Calculations on valence-band holes in Nb2Ba4O9 (P6_3/m) with r2SCAN+SOC (remark: The holes are so heavy that they may hop rather than move in bands, which the calculation assumes) yield a Seebeck coefficient at 900 K (doping 1e+18 per cm³) of 835 μV/K, a Seebeck coefficient at 900 K (doping 1e+19 per cm³) of 636 μV/K, a Seebeck coefficient at 900 K (doping 1e+20 per cm³) of 438 μV/K and a Seebeck coefficient at 900 K (doping 1e+21 per cm³) of 239 μV/K.